First-principles data

Q: What does r²SCAN give for YSc$_2$Cu$_9$ intermetallic (R$\bar{3}$m, no. 166)?
A: The conventional cell volume (hexagonal axes) is 525.6 Å³ and the number of formula units Z is 3.

Task: estimate the GFN1-xTB (tight binding) result for Ge-I.
Answer: unit-cell volume (8 atoms) 195.1 Å³